Crystal; Space group; Method; Result
MoRu6Al5; Cmmm; r²SCAN; "distance to the convex hull 0.0 meV/atom; cohesion energy 5.78 eV atom⁻¹; electronic density of states at the Fermi level N(E_F) 0.54 per eV per atom; bare electronic specific heat coefficient γ 15.1 mJ/(mol K²); calculated density 8.57 g/cm^3"
NbMoVS6; Cm; PBEsol+DMFT; linear specific heat coefficient γ 7.524 mJ/(mol K²)